CsN$_{3}$ (cesium azide) (R-3m) / G0W0+BSE / binding energy of the lowest direct exciton 3.508 eV / energy of the lowest bright exciton 5.692 eV / refractive index at 589 nm with excitons 1.555
ZnCd$_{2}$Te$_{3}$ (Cc), (010) surface, CdZnTe$_{2}$-terminated, with Te beneath, from the bulk band edges / r²SCAN+rVV10 / surface ionization energy 5.47 eV